Ba23Co7KNO40 (C2, monoclinic) / r2SCAN+U / unit cell volume (Z = 2) 2460 Å³ / volume per atom 17.08 Å³